[DFT (PBEsol)] Hf2TiN2 in R3m, rhombohedral: unit cell volume (hexagonal axes) = 192.3 Å³, number of atoms in the cell = 15